Simulation summary

With r²SCAN+rVV10, we obtain for BaAu2InBi in I-4m2 a unit-cell volume (Z = 2) of 271.9 Å³.
With r²SCAN, we obtain for Hf2O in Pnnm, No. 58 a unit-cell volume of 91.43 Å³, a number of formula units Z of 2 and a volume per atom of 15.24 Å³.
Calculations on cobalt metal in Fm-3m, No. 225 with GGA-PBEsol yield a unit-cell volume (4 atoms) of 41.62 Å³.
Calculations on NbO8Ti2W in Cm, No. 8 with PET-MAD-S 1.6 (machine-learned potential) yield a unit-cell volume (24 atoms) of 298.8 Å³.
With r²SCAN, we obtain for Ag4Ca3Mg7 in C2/m, No. 12 a unit-cell volume of 663.6 Å³ and a number of atoms in the cell of 28.
With HSE12s, we obtain for AgCu3Ir in Cm, No. 8 a unit-cell volume (Z = 2) of 136.6 Å³.
Calculations on CsO3Sb in R-3, No. 148 with r²SCAN+rVV10 yield a unit-cell volume (hexagonal axes) of 555.3 Å³, a number of formula units Z of 6 and a volume per atom of 18.51 Å³.
Calculations on Co2La3 in R-3, No. 148 with PET-OMat-S (machine-learned potential) yield a unit-cell volume (hexagonal axes) of 1115 Å³ and a number of formula units Z of 9.